Calculated properties

tetragonal intermetallic Y₂MgPd₅Zn₂ [P4/mbm]
functional: DFT (r2SCAN)
Y 4d partial density of states at the Fermi level per eV per Y atom: 0.76
Pd 4d partial density of states at the Fermi level per eV per Pd atom: 0.19
Zn 3d partial density of states at the Fermi level per eV per Zn atom: 0.011